RbMg4P3 (space group P4/mmm) by PET-OMat-S (machine-learned potential) -> unit cell volume 196.6 Å³, number of atoms in the cell 8
TiRu<sub>2</sub>Sb (space group P4/mmm) by r²SCAN -> volume of the unit cell (Z = 1) 61.96 Å³, volume per atom 15.49 Å³
W<sub>6</sub>TeS<sub>3</sub> (space group Amm2) by r2SCAN+rVV10 -> volume of the conventional unit cell 353.3 Å³, number of formula units Z 2, volume per atom 17.66 Å³
Au<sub>3</sub>Ag<sub>3</sub>In<sub>2</sub> (space group Pmmm) by HSE -> unit cell volume (8 atoms) 148.5 Å³
Nb<sub>12</sub>Cu<sub>3</sub>Pb (space group Fm-3) by PET-MAD-S 1.6 (machine-learned potential) -> cell volume (Z = 4) 1115 Å³
Ca2InTaO6 (space group I4/m) by MACE-MPA-0 (machine-learned potential) -> volume of the unit cell (Z = 2) 264.0 Å³
Ag<sub>2</sub>ZnSiO<sub>4</sub> (space group I-42m) by AM05 -> unit cell volume (Z = 2) 204.1 Å³
KSrSb (space group P6<sub>3</sub>/mmc) by PBEsol+D3 -> unit cell volume 199.9 Å³, number of formula units Z 2, volume per atom 33.32 Å³
Na<sub>2</sub>FeRuO<sub>6</sub> (space group R-3) by GGA-PBEsol -> unit cell volume (hexagonal axes) 303.5 Å³, number of formula units Z 3
Co<sub>9</sub>S<sub>8</sub> (space group Fm-3m) by r²SCAN -> conventional cell volume (68 atoms) 917.2 Å³, volume per atom 13.49 Å³
MgPt<sub>5</sub>Sn (space group P4/mmm) by HSE -> cell volume 118.1 Å³, number of atoms in the cell 7
CaMgZn (space group P4/nmm) by r²SCAN -> unit-cell volume 148.8 Å³, number of formula units Z 2
AuHg<sub>2</sub>InTe<sub>4</sub> (space group I-42m) by vdW-DF2 -> unit cell volume 633.4 Å³, number of formula units Z 2, volume per atom 39.59 Å³
MgNi3C (space group Pm-3m) by r²SCAN -> volume of the unit cell 54.10 Å³, number of formula units Z 1
TlCrO4Br (space group C2/m) by r²SCAN -> volume of the conventional unit cell (Z = 4) 529.8 Å³, volume per atom 18.92 Å³
ZnCrF<sub>5</sub> (space group C2/c) by r²SCAN -> volume of the unit cell (Z = 4) 339.1 Å³, volume per atom 12.11 Å³